According to r²SCAN+rVV10, 1T-zirconium(IV) selenide (space group #164) has an average vibrational frequency of the zirconium atoms of 149 1/cm and an average vibrational frequency of the selenium atoms of 148 1/cm.